formula	symmetry	case	theory	enthalpy of solution of Mg substituting for Sc [eV]	ΔH_sol(Mg on Sc site) at saturation [eV]	ΔV per Mg-for-Sc substitution [Å^3]	Mg–vacancy binding energy for Mg on the Sc site [eV]
orthorhombic ScGe₂	Cmcm	dilute-limit Mg incorporation	r²SCAN	0.56	1.09	2.6	0.33